Simulation summary

AuGaTe₂ in I4̄2d, #122 | PET-OMat-S (machine-learned potential) | conventional cell volume 500.1 Å³ | number of formula units Z 4
Ag₅SbS₄ in Cmc2₁, #36 | PBE0 | unit cell volume 874.4 Å³ | number of formula units Z 4
ZnCdSn₂Sb₄ in I4̄, #82 | MACE-MPA-0 (machine-learned potential) | unit cell volume 545.0 Å³ | number of formula units Z 2
CrAs2 in Pa-3 | DFT-r2SCAN | cell volume V (12 atoms) 226.7 Å³
(NO)(B₂F₇) in P2₁, #4 | r2SCAN+rVV10 | volume of the unit cell (Z = 2) 270.2 Å³
In₈AlGaP₆Bi₄ in C2, #5 | PET-OMAD-S (machine-learned potential) | unit cell volume (40 atoms) 1148 Å³
HfTiN₂ in Pmmn, #59 | DFT-r2SCAN | volume of the conventional unit cell (8 atoms) 85.12 Å³
Mg₂IrPt in P4/mmm, #123 | DFT-r2SCAN | cell volume V 60.08 Å³ | number of formula units Z 1